{"formula": "M'-yttrium tantalate", "xc": "HSEsol+SOC", "unit cell volume (12 atoms) [Å³]": 143.2}
{"formula": "BaZnF4", "sg": "I41/a", "xc": "r2SCAN", "unit cell volume (24 atoms) [Å³]": 398.9}
{"formula": "Sc2O2Te", "sg": "P-3m1, no. 164", "xc": "r2SCAN", "unit cell volume (Z = 1) [Å³]": 79.39}
{"formula": "C54 TiGe2", "sg": "Fddd", "xc": "LDA", "unit cell volume [Å³]": 361.8, "number of formula units Z": 8, "volume per atom [Å³]": 15.08}
{"formula": "Si2CN4", "sg": "Aea2, no. 41", "xc": "GFN1-xTB (tight binding)", "unit cell volume [Å³]": 400.9, "number of atoms in the cell": 28, "volume per atom [Å³]": 14.32}
{"formula": "Ba2AgBiO6", "sg": "C2/m", "xc": "r2SCAN", "unit cell volume [Å³]": 314.0, "number of atoms in the cell": 20, "volume per atom [Å³]": 15.70}
{"formula": "Li2W2O7", "sg": "P-1", "xc": "PET-OMat-S (machine-learned potential)", "unit cell volume (Z = 2) [Å³]": 287.1, "volume per atom [Å³]": 13.05}
{"formula": "Fe2Pd7", "sg": "Fmmm", "xc": "EAM (force field)", "unit cell volume (Z = 4) [Å³]": 506.9}